1. Na<sub>2</sub>Zn<sub>2</sub>Si<sub>2</sub>O<sub>7</sub> in Ama2, orthorhombic: r2SCAN meta-GGA computed E<sub>g</sub> of the non-polar reference phase 2.47 eV